compound  symmetry  system  theory  remark  result
LiCa3OsO6  R-3c, rhombohedral  -  r2SCAN  -  E above hull 0.0 meV atom⁻¹; cohesive energy E_c 5.52 eV/atom; density 5.17 g/cc; formation energy E_f calculated with spin–orbit coupling (SOC) -2.523 eV/atom
CsCdMnCl5  C2/c, monoclinic  -  r2SCAN+U+rVV10  -  valence-band separation E_v1 − E_v2 within the VBM spin channel 0.01 eV
Zn2Si2AsP3  C2  holes  r2SCAN + SOC  -  Seebeck coefficient α for a doping density of 1e+18/cm³ at 600 K 597 μV/K; Seebeck coefficient α for a doping density of 1e+19/cm³ at 600 K 402 μV/K; Seebeck coefficient α for a doping density of 1e+20/cm³ at 600 K 229 μV/K; Seebeck coefficient α for a doping density of 1e+21/cm³ at 600 K 99 μV/K
Co3Ni2Ag  P-6m2, hexagonal  -  PBEsol  -  volume per atom 11.5 Å^3/atom
DySBr (001)  Pmmn, orthorhombic  outermost layer Br, subsurface Dy  r2SCAN+rVV10  4f levels left out  cleavage energy 14.1 meV Å⁻²; isotropic surface stress f (tensile positive) 0.2 N/m
KReCl6  R-3  -  PET-OMat-S (machine-learned potential)  doubtful: it relaxed to a cell whose proportions differ from the given one's by over 8%  ΔE_f -1.17 eV/atom
TiRuSb  Pnma, orthorhombic  -  r2SCAN  -  unscreened free-electron (Drude) plasma energy 2.68 eV; minimum unscreened plasma energy over polarizations 2.51 eV; lowest volume plasmon energy E_p 19.59 eV; percentage of solar radiation absorbed by an opaque slab 47 %; visible light transmittance of a 10 nm film 18 %; width of the hyperbolic frequency range 0.00 eV
K5AgO2S  P4/mmm, tetragonal  K monovacancy (VK), crystallographic site 1a located at 0, 0, 0  r2SCAN+rVV10 with HSE06 band edges  further charges may be stable  charge-state transition level (0/-1) referenced to the VBM 1.03 eV; charge-state transition level (0/-1) under the CBM 1.90 eV
Sc4PdPt2  R-3m, rhombohedral  -  r2SCAN  -  scandium 3d occupation number per atom 1.8; mean energy of the filled scandium 3d states measured from the Fermi level -2.51 eV; palladium 4d occupation number per atom 9.3; mean energy of the filled palladium 4d states measured from the Fermi level -3.78 eV; platinum 5d occupation number per atom 9.0; mean energy of the filled platinum 5d states measured from the Fermi level -4.18 eV
TaNb2Co9  R-3m, rhombohedral  -  r2SCAN  -  elastic shear modulus 68.3 GPa; Young modulus 187 GPa; Poisson's coefficient ν 0.37; density 10.5 g/cc; incompressibility K 243 GPa; universal anisotropic index 4.2
Ba2Ag5Al5  Amm2  -  r2SCAN  -  reflectivity at 450 nm 57 %; reflectivity at 550 nm 56 %; reflectivity at 633 nm 59 %; reflectivity at 650 nm 59 %
Sc5CuZn4  P4/mmm, tetragonal  -  r2SCAN  -  volume-normalised absorption cross-section of a small spherical particle in water over 400–700 nm 19 μm²/μm³; volume-normalised absorption cross-section of a small spherical particle in water over 700–1350 nm 8.9 μm²/μm³
RbVSe2  Fddd, orthorhombic  neutral Rb monovacancy (v_Rb), 32-site supercell  HSEsol  doubtful: the run may have ended in a false, metastable or unconverged electronic or spin state  total spin magnetic moment of the cell 7 μB; maximum atom-resolved spin moment 1.884 μB
Ca2LuNbO6  P2_1/c, monoclinic  -  r2SCAN  -  E(VB) − E(VB−1) 0.00 eV
CdMnH2Cl8  C2/m, monoclinic  -  r2SCAN+U+rVV10  -  total magnetic moment per atom 0.25 Bohr magnetons per atom
ZrSnS3  Pnma, orthorhombic  p-type carriers  r2SCAN + SOC  The undoped crystal's own electrons and holes change the coefficient by 10 μV/K or more up to 10¹⁸ per cm³ at 900 K, and the second set's often at heavier doping and lower temperature too. Those values hang on the gap, and on giving electrons and holes the same relaxation time. r2SCAN usually makes a gap too narrow. HSE06 gives these bands a gap of 1.52 eV  Seebeck coefficient α for a doping density of 1e+18/cm³ at 900 K 570 μV/K; Seebeck coefficient α for a doping density of 1e+19/cm³ at 900 K 453 μV/K; Seebeck coefficient α for a doping density of 1e+20/cm³ at 900 K 259 μV/K; Seebeck coefficient α for a doping density of 1e+21/cm³ at 900 K 94 μV/K